{"compound": "amorphous Ge50Se31Te19", "method": "r2SCAN+rVV10", "remark": "a learned potential made the glass", "high-frequency dielectric constant ε_∞": 15.0, "static dielectric constant ε_0": 27.4}
{"compound": "Cs2CuMoS4", "space_group": "Fddd", "method": "r2SCAN+rVV10", "average spin moment m_s per Mo site including the moments it induces [μ_B]": 1}